Computed values

r²SCAN run on Sr3Mo2Al3 in Pm, #6 finished: unit-cell volume (Z = 8) = 1933 Å³
r²SCAN+rVV10 run on PrZnSbO in P4/nmm, #129 finished: volume of the unit cell = 166.5 Å³, number of atoms in the cell = 8, volume per atom = 20.81 Å³
r²SCAN+rVV10 run on CoTi2Te5 in P-31m, #162 finished: cell volume (Z = 6) = 1170 Å³
HSE06 run on CoAg7 in Fm-3m, #225 (remark: not the ground state) finished: unit cell volume = 551.0 Å³, number of atoms in the cell = 32
HSE06 run on Au2CuIn2Sn in R3m finished: volume of the unit cell (hexagonal axes, Z = 3) = 398.7 Å³
r²SCAN run on NiAs-type IrSn finished: unit-cell volume = 77.92 Å³, number of formula units Z = 2
r²SCAN run on Mo3In in Pm-3n, #223 finished: volume of the conventional unit cell (8 atoms) = 131.9 Å³
r²SCAN run on Ba2PbWO6 in P21/c, #14 finished: conventional cell volume (Z = 2) = 323.4 Å³, volume per atom = 16.17 Å³
r²SCAN run on ThCr2Si2-type LaCo2Si2 in I4/mmm, #139 finished: unit-cell volume (10 atoms) = 162.3 Å³
SevenNet-0 (machine-learned potential) run on Sn2SSeTe2 in C2/m, #12 finished: cell volume = 726.1 Å³, number of atoms in the cell = 24
PBE run on TaMo2 in Fmmm, #69 finished: cell volume V = 198.2 Å³, number of formula units Z = 4, volume per atom = 16.52 Å³
PET-OMat-S (machine-learned potential) run on coloradoite (HgTe) finished: cell volume (8 atoms) = 296.6 Å³
r²SCAN run on Ca8As4BrClI2 in P2/m, #10 finished: unit cell volume = 469.6 Å³, number of formula units Z = 1, volume per atom = 29.35 Å³
PET-OMAD-S (machine-learned potential) run on BaSr2Y3Ag3In3 in Imm2 finished: unit cell volume (24 atoms) = 663.7 Å³, volume per atom = 27.66 Å³
PBE run on Cs2CeI6 in P4/mnc, #128 finished: unit cell volume (Z = 2) = 922.9 Å³
r²SCAN run on ThTeSe in Pnma, #62 finished: cell volume = 340.9 Å³, number of formula units Z = 4
r²SCAN run on LiSc2Ir in P4/mmm, #123 finished: volume of the conventional unit cell = 69.60 Å³, number of atoms in the cell = 4, volume per atom = 17.40 Å³
PBEsol run on RuAu in P4/nmm, #129 finished: cell volume V = 60.98 Å³, number of atoms in the cell = 4, volume per atom = 15.25 Å³
vdW-DF-C09 run on O3-NaScO2 finished: volume of the conventional unit cell (hexagonal axes) = 139.5 Å³, number of formula units Z = 3
PBEsol run on LaV2CoIr in Cmcm finished: unit cell volume = 342.5 Å³, number of formula units Z = 4
BEEF-vdW run on LaAlGe in I41md, #109 finished: cell volume (12 atoms) = 285.2 Å³
r²SCAN+U run on Ti2Ge2O5 in Pmma, #51 finished: unit cell volume = 237.2 Å³, number of atoms in the cell = 18, volume per atom = 13.18 Å³
HSE06 run on ScAgCdP2 in P3m1, #156 finished: volume of the unit cell (5 atoms) = 96.92 Å³, volume per atom = 19.38 Å³
HSE06 run on CdZn4Te4S in I-4, #82 finished: cell volume V = 560.2 Å³, number of formula units Z = 2